DFT results

We ran r2SCAN+rVV10 on AcCs₂Se₂ (R-3m) and found that its net magnetic moment is 0.00 μB per formula unit.

We ran DFT (r2SCAN) on Cu₇Ca₄P₅ (R3m) and found that its net moment is 0.00 μB/formula unit.

We ran r2SCAN0 on Ca7Mg16BeF48 (Pm) and found that its magnetic moment is 0.00 μB/formula unit.

We ran DFT (r2SCAN) on WTa₃Zr₂ (R-3m) and found that its total spin moment is 0.00 μB per formula unit.

When Sn₆Fe₆Zr (P6/mmm) is calculated with DFT (PBE), the magnetic moment per formula unit is 0.00 μB.

We ran DFT (r2SCAN) on AlBe₂LiS₄ (I-4) and found that its net magnetic moment is 0.00 μB per formula unit.

When Cs2MgI4 (P21/m) is calculated with r2SCAN+rVV10, the total spin moment is 0.00 μB per formula unit.

We ran SCAN+rVV10 on GaMn₂Ge (I4mm) and found that its net moment is 6.87 μB/formula unit.

We ran DFT (PBEsol) on Al₂NiFe₂B₂ (Cmmm) (remark: another spin order may be lower) and found that its net moment is 1.87 μB/formula unit.

We ran DFT (LDA) on AlAu₂Ce (Fm-3m) and found that its magnetic moment is 0.00 μB per formula unit.

When Sc2ZrO5 (P31m) is calculated with DFT (r2SCAN), the magnetic moment per formula unit is 0.00 μB.

When CoLaSb₂ (P4/nmm) is calculated with HISS (remark: other calculations of this phase find no net moment), the magnetic moment is 2.01 μB/formula unit.

We ran HLE16 on Mn₂Mg₂SeTe₃ (P-4m2) (remark: not the ground state) and found that its magnetic moment is 10.00 μB/formula unit.

When Mn₄TiZr (F-43m) is calculated with WC, the total spin moment is 2.17 μB per formula unit.

When PtMnBr₆ (R-3) is calculated with DFT (r2SCAN), the magnetic moment is 0.00 μB per formula unit.

When MnCuSrGe₂ (I-4m2) is calculated with TM (remark: other calculations of this phase find no net moment), the total magnetic moment is 3.60 μB/formula unit.

When SbO₂F (P2₁/c) is calculated with DFT (r2SCAN), the total spin moment is 0.00 μB per formula unit.

When Cu₂NaRbO₄ (P2₁/m) is calculated with r2SCAN+rVV10, the magnetic moment is 0.00 μB per formula unit.

We ran DFT (r2SCAN) on Al₂K₂Sb₂O₇ (P-3m1) and found that its magnetic moment is 0.00 μB per formula unit.

We ran r2SCAN+rVV10 on InI2F (P63/mmc) and found that its net moment is 0.00 μB/formula unit.

When PtPdTe₂ (R3m) is calculated with vdW-DF-cx, the net magnetic moment is 0.00 μB per formula unit.

When Ni₇Co₂Fe₂Mn (Pmmm) is calculated with DFT (PBEsol) (remark: another spin order may be lower), the net moment per formula unit is 16.32 μB.

We ran vdW-DF2 on monoclinic MoO₂ (P2₁/c) and found that its total magnetic moment is 0.00 μB per formula unit.

When MoCuO₄-III is calculated with DFT (PBEsol), the magnetic moment per formula unit is 0.00 μB.

We ran PBE0 on orthorhombic FeSi₂ and found that its net magnetic moment per f.u. is 0.00 μ_B.

When V2MoFe (P4/mmm) is calculated with DFT (r2SCAN), the total spin moment is 0.61 μB per formula unit.

When FeAsO₄ (Imma) is calculated with r2SCAN+U, the total magnetic moment is 0.00 μB per formula unit.

We ran DFT (r2SCAN) on NpSc₂O₆ (P4₂/mnm) and found that its net moment is 0.00 μB/formula unit.

When MnTi2GeO6 (R3) is calculated with r2SCAN+U, the magnetic moment is 0.00 μB/formula unit.

When Pt₂FeSb (I4/mmm) is calculated with DFT (r2SCAN) (remark: another spin order may be lower), the total spin moment is 3.05 μB per formula unit.

We ran PBE+U on Al₂V₂Rb₂O₇ (P1) (remark: another spin order may be lower) and found that its total spin moment per formula unit is 4.00 μB.

When Ag3Au6Zn (P21/m) is calculated with DFT (r2SCAN), the total magnetic moment is 0.00 μB/formula unit.